Simulation summary

La4CoBi2 in I4/mmm
functional: DFT-PBEsol
unit cell volume: 432.0 Å³
number of atoms in the cell: 14

tetragonal lithium scandium gold antimonide (LiScAu2Sb2) in P-4m2, No. 115
functional: r²SCAN+rVV10
cell volume V (Z = 1): 131.0 Å³

SrMn(PO4)2 in C2/m
functional: r²SCAN+U
cell volume (Z = 2): 293.8 Å³
volume per atom: 12.24 Å³

rhombohedral tin monophosphide in R3m, No. 160
functional: r²SCAN+D3(BJ)
cell volume (hexagonal axes): 318.2 Å³
number of atoms in the cell: 12
volume per atom: 26.52 Å³

rhombohedral calcium indium bromide (CaInBr3) in R3m, No. 160
functional: hybrid DFT (HSE06)
unit cell volume (hexagonal axes, 15 atoms): 572.6 Å³

Y3Al4Ge2 in P-62m
functional: DFT (r2SCAN)
volume of the unit cell (Z = 1): 182.3 Å³

B-type lutetium oxide
functional: DFT (r2SCAN)
unit-cell volume: 385.5 Å³
number of formula units Z: 6

monoclinic Zr-Ta-Nb compound ZrTa2Nb6 in C2/m, No. 12
functional: DFT (r2SCAN)
cell volume: 333.2 Å³
number of formula units Z: 2
volume per atom: 18.51 Å³

orthorhombic Mn2SiON2 in Cmc21, No. 36
functional: r²SCAN+rVV10
cell volume V: 274.1 Å³
number of atoms in the cell: 24
volume per atom: 11.42 Å³

monoclinic sodium tin oxide (Na4SnO3) in Cc, No. 9
functional: SevenNet-0 (machine-learned potential)
unit-cell volume: 552.9 Å³
number of atoms in the cell: 32

orthorhombic barium titanium tin oxide (Ba3Ti2SnO9) in Cmmm, No. 65
functional: DFT-PBE
cell volume V (Z = 2): 406.9 Å³

orthorhombic calcium bismuth oxide (Ca11Bi2O11) in Pmna, No. 53
functional: rev-vdW-DF2
unit cell volume (Z = 2): 755.5 Å³